Calculated properties

Crystal  Symmetry  System  Functional  Remark  Result
SrGeSe2  P21/c  -  DFT (r2SCAN)  -  density ρ 4.63 g/cm³; signed distance to the hull of all other phases (positive above) 44 meV/atom; crystal binding energy relative to isolated atoms 3.96 eV atom⁻¹
Sc2Rh2O7  Fd-3m  -  hybrid DFT (HSE06)  -  calculated band-gap energy 0.84 eV
EuAg3P2S8  C2/c  -  DFT (r2SCAN)  -  Eu local moment 6.49 μ_B
Ca3YTe4  Cmmm  -  r2SCAN+rVV10  -  elastic modulus c44 20.8 GPa; elastic modulus c55 51.6 GPa; elastic modulus c66 21.0 GPa
Hg2Cd4SeTe5  P3m1  -  DFT-LDA  -  mean atomic volume 31.7 A^3/atom
amorphous SnO2-Ga2O3-In2O3-ZnO (24.7 mol% ZnO, 18.5 mol% Ga2O3 and 18.5 mol% In2O3, balance SnO2)  -  -  r2SCAN+rVV10  a learned potential made the glass  harmonic cV at 100 K 0.178 kJ/(kg K); harmonic cV at 150 K 0.262 kJ/(kg K); harmonic cV at 200 K 0.326 kJ/(kg K); harmonic cV at 250 K 0.374 kJ/(kg K); harmonic cV at room temperature 0.409 kJ/(kg K); harmonic cV at 400 K 0.453 kJ/(kg K)
potassium hexafluoroiridate(V)  R-3  -  DFT (r2SCAN)  -  principal component of the electric field gradient at the potassium site 1.06 ×10²¹ V/m²; asymmetry parameter η of the K EFG tensor 0.57; size of the K NMR quadrupolar coupling CQ 1.55 MHz; highest zero-field quadrupole resonance frequency of the K nuclei 0.815 MHz; principal component of the electric field gradient at the fluorine site 17.9 ×10²¹ V/m²; asymmetry parameter η of the F EFG tensor 0.40
LaNi4Al  P-6m2  -  DFT (r2SCAN)  -  La 5d partial density of states at the Fermi level per eV per La atom 0.41; La 4f partial density of states at the Fermi level per eV per La atom 0.058; Ni 3d partial density of states at the Fermi level per eV per Ni atom 0.54; Al 3p partial density of states at the Fermi level per eV per Al atom 0.36
AgAu2Al2  P-1  -  DFT (r2SCAN)  -  minimum Au–Al interatomic distance 2.62 Å; minimum Ag–Al interatomic distance 2.69 Å
VIr2Al8  Immm  -  DFT (r2SCAN)  -  unscreened Drude ħω_p 2.62 eV; smallest principal value of unscreened ħω_p 1.44 eV; lowest plasmon energy 19.05 eV; solar absorptance αs (opaque) 51 %; luminous transmittance of a 10 nm thick film 26 %; spectral extent of optical hyperbolicity 0.16 eV
TiGeSi  C2/c  -  DFT (r2SCAN)  -  averaged Ti self-IFC 199 N/m; averaged Ge self-IFC 139 N/m; averaged Si self-IFC 121 N/m
Ga9Al7O24  P1  -  DFT (r2SCAN)  -  net magnetic moment μ 0.00 μB/atom
SrPt2In2  C2/m  -  DFT (r2SCAN)  -  unscreened Drude ħω_p 4.47 eV; smallest principal value of unscreened ħω_p 2.96 eV; lowest plasmon energy 10.50 eV; plasmonic quality factor −ε1/ε2 at 633 nm 0.60; solar absorptance αs (opaque) 35 %; luminous transmittance of a 10 nm thick film 33 %
Zn3OF4  Cc  -  DFT (r2SCAN)  -  principal component of the electric field gradient at the oxygen site -8.38 ×10²¹ V/m²; asymmetry parameter η of the O EFG tensor 0.19; size of the O NMR quadrupolar coupling CQ 5.19 MHz; highest zero-field quadrupole resonance frequency of the O nuclei 1.55 MHz
AgAlSnTe4  I-4  -  r2SCAN and r2SCAN+rVV10  -  largest electro-optic tensor element rij 10.4 pm/V; maximum electro-optic figure of merit n³r 310 pm/V; largest electro-optic n³r normalised to the permittivity along the field 26.4 pm/V
POF  P21  +3.6% uniaxial strain along [001], other dimensions held  DFT-LDA  -  calculated direct gap Eg,dir 4.069 eV